Compound  Symmetry  Theory  Cell volume (16 atoms) [Å³]
Al$_{2}$CoIr  Fm$\bar{3}$m, #225  r²SCAN  199.5